{"formula": "MgZnAl4O8", "sg": "F-43m, #216", "xc": "MACE-MPA-0 (machine-learned potential)", "unit cell volume [Å³]": 545.1, "number of formula units Z": 4, "volume per atom [Å³]": 9.734}